Simulation summary

When Tl3SbSe3 (R3m) is calculated with PBEsol, harmonic, the top-to-bottom frequency ratio of the lowest-lying gap in the PBEsol phonon spectrum (1 when there is no gap) is 1.12, the PBEsol zero-point energy is 14.8 meV per atom and the S_vib (298 K, PBEsol) is 385.0 J/(mol K). We ran PBEsol, harmonic on GdCo3B2 (P6/mmm) and found that its top-to-bottom frequency ratio of the lowest-lying gap in the PBEsol phonon spectrum (1 when there is no gap) is 1.06, its PBEsol zero-point energy is 54.6 meV per atom and its S_vib (298 K, PBEsol) is 138.0 J/(mol K).